Simulation summary

DFT (r2SCAN) run on Pt4SeS3O16 (Imm2, #44) finished: conventional cell volume = 563.7 Å³, number of atoms in the cell = 48, volume per atom = 11.74 Å³
PET-MAD-S 1.6 (machine-learned potential) run on Cr3MoO12 (P4mm) finished: volume of the conventional unit cell = 222.5 Å³, number of formula units Z = 1
PET-OMat-S (machine-learned potential) run on SnO2 (P63/mmc) finished: unit cell volume (Z = 4) = 353.2 Å³, volume per atom = 29.43 Å³
DFT (PBE) run on AuSbSeTe (P3m1) finished: unit cell volume = 105.3 Å³, number of atoms in the cell = 4